Calculated properties

alpha-aluminium oxide (R$\bar{3}$c), calcium–vacancy complex (Ca$_\text{Al}$–V$_\text{O}$); r2SCAN; (+1/+2) CTL above the VBM: -0.20 eV; (0/+1) CTL above the VBM: 3.18 eV; (-1/0) CTL above the VBM: 4.25 eV
SnSr$_{2}$Ge$_{2}$ (P4/mbm); r2SCAN; nearest-neighbour Ge–Ge distance: 2.50 angstrom; minimum tin–germanium bond distance d$_{min}$: 3.08 angstrom; minimum strontium–germanium bond distance d$_{min}$: 3.24 angstrom
NbSc$_{15}$Mg$_{8}$O$_{32}$ (R$\bar{3}$m); PBE0 (remark: the magnetic order is undecided); magnetic moment: 0.04 μB per atom
AgInO$_{5}$Se (C2/c); r2SCAN + SOC (remark: The undoped crystal's own electrons and holes change the coefficient by 10 μV/K or more up to 10¹⁹ per cm³ at 900 K, and the second set's often at heavier doping and lower temperature too. Those values, of which some even have their sign reversed, hang on the gap, and on giving electrons and holes the same relaxation time. r2SCAN usually makes a gap too narrow. HSE06 gives these bands a gap of 2.26 eV); intrinsic σ/τ at 600 K: 0.00034 ×10¹⁸ per Ω m s; intrinsic σ/τ at 900 K: 0.020 ×10¹⁸ per Ω m s
NiHo2B4O10 (P2_1/c), 600 K; r2SCAN+U; intragranular κ$_{lat}$ along the a axis (grain size 100 nm): 3.5 W/mK; κ$_{L}$ along b in a single 100 nm grain: 3.6 W/mK; intragranular κ$_{lat}$ along the c axis (grain size 100 nm): 4.6 W/mK
AlNi$_{2}$Ge (P4/mmm); r2SCAN; ρ: 7.563 g/cm³; mean nearest-neighbour (NN) spacing: 2.495 angstrom; mean separation ⟨d⟩ between aluminum and its 8 closest neighbors: 2.495 angstrom; mean separation ⟨d⟩ between germanium and its 8 closest neighbors: 2.495 angstrom
LaAlH6 (R-3m); r2SCAN; bulk modulus B: 69 GPa
BiBa$_{2}$Te (Cmcm); r2SCAN+rVV10; magnetic moment: 0.00 μB per atom